Zn2SnSiN4 (space group I-4), -2% biaxial strain in the (001) plane by r2SCAN meta-GGA => lowest optical phonon at the zone centre (negative if imaginary) 160.7 cm⁻¹, mean electronic relative permittivity 5.657, long-wavelength refractive index (mean over directions) 2.378
MgSO4 (space group I-4, no. 82), [001] axis strained uniaxially by -1% by DFT (PBEsol) => lowest optical phonon at the zone centre (negative if imaginary) 81.70 cm⁻¹
ordered YSc0.5In0.5N2 (space group Cmmm, no. 65), [010] axis strained uniaxially by -2% by SevenNet-l3i5 (machine-learned potential) => lowest optical phonon at the zone centre (negative if imaginary) 99.07 cm⁻¹
GdGaO3 (space group R-3c) by HSE06 hybrid DFT => lowest optical phonon at the zone centre (negative if imaginary) -63.45 cm⁻¹
BeAg2TiSe4 (space group I-4, no. 82), at 1 gigapascals by r2SCAN meta-GGA => lowest optical phonon at the zone centre (negative if imaginary) 29.45 cm⁻¹, mean electronic relative permittivity 8.656, long-wavelength refractive index (mean over directions) 2.942
ZrPtAl (space group P-62m) by WC (remark: doubtful: it relaxed to a cell whose proportions differ from the given one's by over 8%) => lowest optical phonon at the zone centre (negative if imaginary) 87.24 cm⁻¹
HfZr2S3Se3 (space group P3m1) by r2SCAN+rVV10 => lowest optical phonon at the zone centre (negative if imaginary) 20.18 cm⁻¹
Pb3CdTe4 (space group Pmmm, no. 47), under biaxial strain of +2% in the (001) plane, other dimensions fixed by DFT (PBEsol) => lowest optical phonon at the zone centre (negative if imaginary) -48.68 cm⁻¹
In6GaP4As3 (space group R3m, no. 160) by r2SCAN meta-GGA => lowest optical phonon at the zone centre (negative if imaginary) 28.94 cm⁻¹
TaZnAl2 (space group I4/mmm, no. 139) by SevenNet-l3i5 (machine-learned potential) => lowest optical phonon at the zone centre (negative if imaginary) 100.7 cm⁻¹
Mg2LaZnP3 (space group P6_3/mmc, no. 194) by PET-OMAD-S+D3(BJ) (machine-learned potential) => lowest optical phonon at the zone centre (negative if imaginary) 31.24 cm⁻¹
AsSBr (space group P-1), at 2 GPa by r2SCAN+D3(BJ) (remark: doubtful: it relaxed to a cell whose proportions differ from the given one's by over 8%) => lowest optical phonon at the zone centre (negative if imaginary) 37.42 cm⁻¹
Ba2Nb2O7 (space group C2/m, no. 12), [010] axis strained uniaxially by -1.5% by DFT (PBEsol) => lowest optical phonon at the zone centre (negative if imaginary) 58.91 cm⁻¹, mean electronic relative permittivity 3.353, long-wavelength refractive index (mean over directions) 1.831
NaAg4Br5 (space group I4/mmm, no. 139), (001) in-plane biaxial strain of -1.6% by r2SCAN meta-GGA => lowest optical phonon at the zone centre (negative if imaginary) 21.45 cm⁻¹
Ag3VTe4 (space group P-43m) by HSE06 hybrid DFT => lowest optical phonon at the zone centre (negative if imaginary) 33.99 cm⁻¹
HfMoB4 (space group Immm, no. 71) by MACE-MPA-0 (machine-learned potential) => lowest optical phonon at the zone centre (negative if imaginary) 137.6 cm⁻¹
Nb2CuGe (space group P4/mmm, no. 123) by HSE06 hybrid DFT => lowest optical phonon at the zone centre (negative if imaginary) 134.3 cm⁻¹
LaGaSe2 (space group P2_1, no. 4), at 1 gigapascals by HSE06 hybrid DFT => lowest optical phonon at the zone centre (negative if imaginary) 47.62 cm⁻¹
LiYF4 (space group P4/mmm, no. 123) by PET-MAD-S 1.6 (machine-learned potential) => lowest optical phonon at the zone centre (negative if imaginary) -36.97 cm⁻¹
1T-HfSe2, at 1.5 gigapascals by r2SCAN+D3(BJ) => lowest optical phonon at the zone centre (negative if imaginary) 109.7 cm⁻¹
ordered AlSb0.6As0.4 (space group Cm, no. 8), (001) in-plane biaxial strain of +2.25% by r2SCAN meta-GGA => lowest optical phonon at the zone centre (negative if imaginary) 66.67 cm⁻¹
AgMnO2 (space group C2/m), +1% biaxial strain in the (100) plane by PET-OMat-S (machine-learned potential) (remark: not the ground state) => lowest optical phonon at the zone centre (negative if imaginary) 96.85 cm⁻¹
CaCdSn2O6 (space group Imm2) by DFT (PBEsol) => lowest optical phonon at the zone centre (negative if imaginary) 39.18 cm⁻¹, mean electronic relative permittivity 4.821, long-wavelength refractive index (mean over directions) 2.196
Nb2Cu (space group P2_1/m, no. 11), in the V2Cu lattice by r2SCAN meta-GGA => lowest optical phonon at the zone centre (negative if imaginary) 119.5 cm⁻¹
β-PbO2, (100) in-plane biaxial strain of -1.2% by DFT (PBEsol) => lowest optical phonon at the zone centre (negative if imaginary) 82.55 cm⁻¹
Sr2CaTe3 (space group P-3m1, no. 164) by DFT-LDA => lowest optical phonon at the zone centre (negative if imaginary) 69.30 cm⁻¹
NpO2F2 (space group R-3m, no. 166), [11-20] axis strained uniaxially by +2% by rVV10 => lowest optical phonon at the zone centre (negative if imaginary) 86.00 cm⁻¹
zincblende Si0.5Ge0.5, +2.25% strain along the [110] axis, no transverse cell relaxation by r2SCAN meta-GGA => lowest optical phonon at the zone centre (negative if imaginary) 400.6 cm⁻¹
BaVAsO6 (space group P312, no. 149) by r2SCAN+D3(BJ) => lowest optical phonon at the zone centre (negative if imaginary) -75.88 cm⁻¹, mean electronic relative permittivity 4.394, long-wavelength refractive index (mean over directions) 2.096
Pt2Zn2Ge (space group P-3m1, no. 164) by DFT (PBEsol) => lowest optical phonon at the zone centre (negative if imaginary) 100.1 cm⁻¹, resistivity from phonons at 300 K (in the basal plane) 14.12 μΩ cm, resistivity from phonons at 300 K (along c) 31.26 μΩ cm, electron-phonon coupling constant λ 0.537, electrons' mean free path at 300 K 6.537 nm
A-type La2O3, [11-20] axis strained uniaxially by +3% by DFT (PBEsol) => lowest optical phonon at the zone centre (negative if imaginary) 103.3 cm⁻¹, mean electronic relative permittivity 4.889, long-wavelength refractive index (mean over directions) 2.211; vs observed: unstrained La2O3 (P-3m1): electronic permittivity = 4 (refractive index squared), refractive index = 2.03 (at 589 nm, only one index listed)
AgNCO (space group P21/m), -1.5% uniaxial strain along [100] by rVV10 => lowest optical phonon at the zone centre (negative if imaginary) 38.04 cm⁻¹